Computed values

| Compound | Space group | System | Functional | Remark | Result |
|---|---|---|---|---|---|
| orthorhombic In2RhLa | #63 | - | DFT-r2SCAN | - | states at the Fermi level 0.40 per eV per atom |
| rhombohedral AlFe3Li4O8 | #166 | - | DFT-HSE06 | - | calculated band gap 2.70 eV |
| tetragonal ZnCdTe2 | #115 | p-type conduction | PBEsol on HSE06 bands + spin-orbit coupling | - | drift mobility at 300 K 160 cm²/(V s); weighted mobility at 300 K 38 cm²/(V s); diffusion coefficient at 300 K 4.1 cm²/s; momentum relaxation time at 300 K 45 fs; acoustic branches share of resistance to nearest 5 percent 5; conductivity mass at 300 K 0.49 m_e |
| KTl2TiBr6 | P-1 | - | r²SCAN+U+rVV10 | - | band centre from the valence band top (filled shells, Ti 3d) -2.23 eV; electrons per atom (filled shells, Br 4p) 5.5; band centre from the valence band top (filled shells, Br 4p) -2.43 eV |
| anti-ThCr2Si2-type BiGd2O2 | - | -1% biaxial strain in the (001) plane | DFT-HSE06 | - | net moment 2.80 μB/atom |
| monoclinic CdNaKO2 | #15 | - | DFT-r2SCAN | - | electrons per atom (filled shells, K 3p) 6.0; band centre from the valence band top (filled shells, K 3p) -13.16 eV; electrons per atom (filled shells, Cd 4d) 10; band centre from the valence band top (filled shells, Cd 4d) -6.75 eV; electrons per atom (filled shells, O 2p) 5.3; band centre from the valence band top (filled shells, O 2p) -1.21 eV |
| C2/c BiO2(100)/Pmc21 AlGaN2(100) [wurtzite (11-20)] stack | - | - | r²SCAN+rVV10 with HSE06 band edges | - | valence offset (film less substrate) -1.13 eV; conduction offset (film less substrate) -3.21 eV |
| monoclinic WCu4O5 | #5 | - | DFT-r2SCAN | - | calculated band gap 0.92 eV |
| monoclinic Al2Cu2SeS3 | #5 | - | DFT-r2SCAN | - | electronic permittivity 6.24; ionic permittivity 1.95; refractive index 2.50; birefringence 0.026; reflectance below the gap 0.183; electronic polarisability 23.2 Å³ per formula unit |
| tetragonal AuSrBa | #107 | - | r²SCAN+rVV10 | - | exfoliation energy 52.3 meV/Å²; exfoliation energy 270 meV/atom; layer states at Fermi level 0.59 per eV per atom; layer step in vacuum level 0.15 eV; layer net moment 0.59 μB per formula unit |
| MgPt on amorphous Al2O3 | - | - | DFT-r2SCAN | a learned potential made the glass; this method failed a lab check: effective work function on HfO₂ | effective work function 3.790 eV |
| tetragonal PdNiTi4 | #123 | - | PET-OMat-S (machine-learned potential) | without LO-TO splitting | top optical phonon 305 cm-1 |
| Fm-3m AcH2(111)/Fm-3m Co2MnAl(111) stack | - | - | r²SCAN+rVV10 | - | shortest distance across 1.83 Å |
| orthorhombic ZnCo2Hf2 | #71 | - | DFT-r2SCAN | - | log moment slope with log volume 2.31; hydrostatic bulk modulus 154 GPa |
| trigonal Zn2Cu2Ca3As4 | #164 | p-type conduction | HSE06 + spin-orbit coupling | - | highest power factor over relaxation time (with a coefficient of at least 100 microvolt per K, 300 K) 3.9 ×10¹⁰ W/(m K² s) |
| monoclinic ZnPd3Ti | #15 | - | DFT-r2SCAN | - | interband ε2 (0.5 eV) 70; interband ε2 (0.75 eV) 55; interband ε2 (1 eV) 37; interband ε2 (1.25 eV) 32; interband ε2 (1.5 eV) 31; interband ε2 (2 eV) 20 |
| orthorhombic MoW2NbS8 | #25 | - | r²SCAN+rVV10 | - | states at Fermi level with spin-orbit coupling 0.22 per eV per atom |
| Ba2Sb2O7 | P-1 | - | DFT-r2SCAN | - | electronic permittivity by r2SCAN 3.50 |
| tetragonal SnNi6Ti | #123 | - | DFT-r2SCAN | - | volume 12.0 Å³/atom |
| tetragonal AlInAg2Se4 | #82 | - | DFT-r2SCAN | - | calculated least direct gap 1.05 eV; calculated band gap with spin-orbit coupling 1.01 eV |
| Ca4MgAl3 | Pbcm | - | DFT-r2SCAN | - | resistivity times mean free path along worst axis 183 ×10⁻¹⁶ Ω m² |
| cubic SnCdF6 | #225 | - | DFT-r2SCAN | - | lowest optical phonon at the zone centre (negative if imaginary) -46.18 cm⁻¹; mean electronic relative permittivity 1.994; long-wavelength refractive index (mean over directions) 1.412; birefringence (extraordinary less ordinary index) 0.000 |
| monoclinic Al2GaSc3N6 | #8 | -0.8% uniaxial strain along [001] | SCAN | - | hole mass (harmonic mean over directions) 0.619 m_e; energy relative to the unstrained cell 0.695 meV/atom; uniaxial stress, positive in tension -2.148 GPa |
| tetragonal Cu2Ag2Co | #139 | +1% biaxial strain in the (001) plane | DFT (LDA) | - | volume 12.8 Å³/atom |
| In2AgAu3Sn3 | P3m1 | +6.75% shear strain between [11-20] and [0001] | DFT-r2SCAN | - | mean distance to the nearest neighbour 2.807 Å; shortest distance from In to its first shell of neighbours 2.766 Å; longest distance from In to its first shell of neighbours 2.925 Å |
| cubic Pd7Mn | #225 | on the lattice of MnFe7 | DFT-r2SCAN | doubtful: two programs disagree under PBEsol | net moment 0.74 μB/atom |
| triclinic C13H17BO3 | #2 | - | r²SCAN+rVV10 | - | electron mass (at 5° from a) 7.5 m_e; electron mass (at 17° from the normal to the ab plane) 47 m_e |
| cubic GaIrNb6 | #200 | - | DFT-r2SCAN | - | energy of formation -0.38 eV/atom |
| cubic SnFe4Ta | #216 | - | DFT-r2SCAN | - | log moment slope with log volume 0.92; hydrostatic bulk modulus 169 GPa |
| monoclinic Sn5TeSe5 | #12 | - | r²SCAN+rVV10 | - | field gradient Vzz (Te) -12.7 ×10²¹ V/m²; field gradient's asymmetry (Te) 0.72 |
| cubic GaAuBa | #198 | - | DFT-r2SCAN | - | shear modulus 17.2 GPa; Young's modulus 46.4 GPa; Poisson ratio 0.35; density 7.93 g/cm³; hydrostatic bulk modulus 52.0 GPa; universal anisotropy index 0.30 |
| cubic Ti3Zn2O8 | #212 | Al-on-Ti substitution | r²SCAN with HSE06 band edges | further charges may be stable | zero phonon line (electron capture at charge 0) 3.31 eV; relaxation energy (electron capture at charge 0) 1.20 eV; mean phonon energy (electron capture at charge 0) 56 meV; lower bound on the Huang Rhys factor (electron capture at charge 0) 21.4; classical barrier to nonradiative capture (electron capture at charge 0) 0.94 eV; emission peak if radiative (electron capture at charge 0) 2.12 eV |